Computed values

At the PET-OMat-S (machine-learned potential) level, Nb3N (Pnma) shows a unit cell volume of 247.2 Å³ and a number of atoms in the cell of 16.

According to DFT (PBEsol), C54 TiGe₂ has a unit cell volume (Z = 8) of 371.8 Å³.

According to MACE-MPA-0 (machine-learned potential), MoCrB₂ (No. 109) has a unit-cell volume of 149.7 Å³ and a number of formula units Z of 4.

At the r2SCAN meta-GGA level, La₂Pd₄SbP₃ (No. 115) shows a unit cell volume of 192.6 Å³ and a number of formula units Z of 1.

At the DFT-LDA level, SnGe (No. 186) shows a volume of the conventional unit cell of 110.3 Å³ and a number of formula units Z of 2.

According to WC, ZrPtAl (No. 189) (remark: doubtful: it relaxed to a cell whose proportions differ from the given one's by over 8%) has a unit cell volume of 158.4 Å³ and a number of atoms in the cell of 9.

At the GFN1-xTB (tight binding) level, In₂GaP₃ (No. 156) shows a conventional cell volume of 299.0 Å³ and a number of formula units Z of 2.

According to PBE+D3(BJ), HfSn₃S₂Se₆ (No. 156) has a unit-cell volume (Z = 1) of 295.0 Å³.